DFT results

With r²SCAN+rVV10, we obtain for Mo3B2(100) (P4/mbm) deposited on Cu(111) (Fm-3m), fit 2 a work of separation per unit area of 3.74 J m⁻², a shortest distance across the interface of 2.07 Å and a work function difference (Mo3B2 minus Cu) of -0.419 eV.

With HSE06 hybrid DFT, we obtain for Ba2ZnBiSb [Cmc21] a calculated minimum direct band gap of 0.56 eV, a calculated band gap in the presence of spin-orbit coupling of 0.23 eV and a calculated minimum vertical band gap in the presence of SOC of 0.23 eV.

Calculations on Pr3Sn [Pm-3m] with r2SCAN meta-GGA yield an unscreened intraband plasma energy of 4.20 eV, a lowest plasmon energy ħω_pl of 12.60 eV, a quasi-static Q_LSPR (−ε1/ε2) at 633 nm of 0.51, a solar absorptance αs (opaque) of 37 %, a visible light transmittance of a 10 nm film of 30 % and a mean interband ε″ (800–2500 nm) of 41.

With r2SCAN meta-GGA, we obtain for TaCo2Au [P4/mmm] (remark: The state that began with all its spins parallel has lost its moments, and lies 74 meV per spin above this order in r2SCAN, which is far less than parallel spins do in the model. So its spins don't follow the model, and none of these values can be relied on) an antiferromagnetic-to-paramagnetic transition temperature of 431 K, a mean-field estimate of the ordering temperature of 633 K, a Weiss temperature θW of -622 K, a bandwidth of spin-wave excitations of 697 meV and a fastest spin-wave speed of 150 km s⁻¹.

With r2SCAN meta-GGA, we obtain for Li2CdCl4 [Imma] an effective hole mass along the crystallographic c axis of 1.4 m₀, an a-axis hole mass mh,a of 3.5 m₀ and a b-axis hole effective mass of 3.7 m₀.

With r²SCAN+rVV10, we obtain for Rb2Ag2MgBr6 [C2/m] a Vzz(Rb) of -1.19 ×10²¹ V/m², a quadrupole asymmetry parameter for rubidium of 0.06, a Rb NQCC (absolute value) of 3.83 MHz, a highest pure quadrupole resonance frequency of rubidium of 1.92 MHz, a Vzz(Ag) of 13.0 ×10²¹ V/m² and a quadrupole asymmetry parameter for silver of 0.44.

With r2SCAN meta-GGA, we obtain for YC3O6H3 [R3m] (remark: without LO-TO splitting) a highest optical phonon frequency at Γ of 3070 cm^-1.

With r²SCAN+rVV10, we obtain for C10H13NO [P1] a density-of-states mass of conduction electrons of 3.6 m₀, an effective density of states in the conduction band at 300 K of 1.7e+20 cm⁻³, a gap to the next-higher conduction band of 0.09 eV, a hole effective mass of 7.6 m₀, a DOS effective mass m*_DOS (holes) of 6.5 m₀ and an effective DOS Nv (T = 300 K) of 4.1e+20 cm⁻³.

Calculations on ZnB3O4(OH)3 [P21/c] with r2SCAN meta-GGA yield a compression modulus of 64 GPa.

Calculations on the (11-20) surface of SrCaSi4 [P-3m1] (5.9 Å film) with PET-OMat-S (machine-learned potential) yield a surface energy per unit area of 0.69 J m⁻².

Calculations on V_{N} (q = 0) in YCoBN [P4/nmm] (N-rich) with r2SCAN meta-GGA yield an E_f of 3.32 eV.

With r²SCAN+rVV10, we obtain for InSn3Cl7 [C2/m] a distance between the nearest tin and chlorine atoms of 2.80 Å and a distance between the nearest indium and chlorine atoms of 3.11 Å.

Calculations on MnPd5Ag2 [I4/mmm] with r2SCAN meta-GGA yield a R(450 nm) of 59 %, a R(550 nm) of 58 %, a R(633 nm) of 63 % and a R(650 nm) of 64 %.

With r2SCAN meta-GGA, we obtain for CaZnTi2O6 [C2/c] an rms atomic displacement of calcium per Cartesian direction at 298 K of 0.100 Å, an rms atomic displacement of zinc per Cartesian direction at 298 K of 0.093 Å, an rms atomic displacement of titanium per Cartesian direction at 298 K of 0.075 Å and an rms atomic displacement of oxygen per Cartesian direction at 298 K of 0.098 Å.

Calculations on BaSnN2 [I-42d] with SOGGA yield a lowest Γ-point phonon frequency excluding acoustic modes (imaginary reported as negative) of 97.20 cm^-1, a ⟨ε∞⟩ of 7.063 and a long-wavelength refractive index n∞ averaged over polarisation directions of 2.658.

With r2SCAN meta-GGA, we obtain for MgIn2(BO3)2 [P-1] a Vzz(Mg) of 0.89 ×10²¹ V/m², a quadrupole asymmetry parameter for magnesium of 0.30, a Mg NQCC (absolute value) of 4.27 MHz, a highest pure quadrupole resonance frequency of magnesium of 1.26 MHz, a Vzz(In) of -21.9 ×10²¹ V/m² and a quadrupole asymmetry parameter for indium of 0.54.